Calculated properties

With r²SCAN, we obtain for rhombohedral barium bismuth oxide (Ba$_{3}$Bi$_{2}$O$_{8}$) (space group #166) a mean Bader charge (Ba) of 1.64 e, a mean Bader charge (Bi) of 2.33 e and a mean Bader charge (O) of -1.20 e.
With r2SCAN+rVV10, we obtain for rhombohedral sodium actinium telluride (NaAcTe$_{2}$) (space group #166) a mean Bader charge (Na) of 0.86 e, a mean Bader charge (Ac) of 1.91 e and a mean Bader charge (Te) of -1.39 e.
Calculations on orthorhombic silver zinc iron fluoride (Ag$_{2}$ZnFeF$_{7}$) (space group #74) with r2SCAN+U yield a mean Bader charge (Ag) of 0.80 e, a mean Bader charge (Zn) of 1.54 e, a mean Bader charge (Fe) of 2.14 e and a mean Bader charge (F) of -0.76 e.
With r2SCAN+rVV10, we obtain for tetragonal bismuth fluoride (BiF$_{4}$) (space group #139) a mean Bader charge (Bi) of 2.64 e and a mean Bader charge (F) of -0.66 e.
Calculations on C17H19ClO (space group P-1) with r2SCAN+rVV10 yield a mean Bader charge (C) of 0.01 e, a mean Bader charge (H) of 0.07 e, a mean Bader charge (O) of -1.14 e and a mean Bader charge (Cl) of -0.34 e.
With r²SCAN, we obtain for tetragonal Sr$_{2}$Au$_{5}$Ga$_{2}$ intermetallic (space group #123) a mean Bader charge (Sr) of 1.45 e, a mean Bader charge (Au) of -0.72 e and a mean Bader charge (Ga) of 0.36 e.
With r2SCAN+U, we obtain for maricite NaMnPO$_{4}$ (space group #62) a mean Bader charge (Na) of 0.89 e, a mean Bader charge (Mn) of 1.60 e, a mean Bader charge (P) of 3.86 e and a mean Bader charge (O) of -1.59 e.
Calculations on orthorhombic Mo$_{2}$RhIr intermetallic (space group #25) with r²SCAN yield a mean Bader charge (Mo) of 0.77 e, a mean Bader charge (Rh) of -0.62 e and a mean Bader charge (Ir) of -0.93 e.